First-principles data

Q: What does PBEsol, with HSE06's band energies give for gallium(II) oxide (GaO) in Pbca, No. 61 (carriers: electrons)?
A: The μe (best axis, full e–ph matrix elements) is 350 cm²/Vs, the n-type weighted mobility μn(md*/m0)^(3/2) is 37 cm²/Vs, the electron momentum scattering time is 38 fs, the abs(S) at ne = 10¹⁸ cm⁻³ (same model) is 290 uV/K, the relative contribution of acoustic phonons to the resistivity for conduction electrons, to the nearest 5 per cent is 0.00 % and the HSE06 electron DOS effective mass is 0.29 m_0.